First-principles data

r2SCAN+rVV10 predicts that CoSi2 (110) with a Sb (0001) overlayer has a work of separation of 1.28 J/m², a contact angle of 0 degrees and a spacing of 2.17 Å.
r2SCAN meta-GGA gives α-quartz SiO2 (P3221, trigonal) (calculated at 600 K) a frequency below which heat is carried (50%) of 140 cm-1 and a frequency below which heat is carried (90%) of 464 cm-1.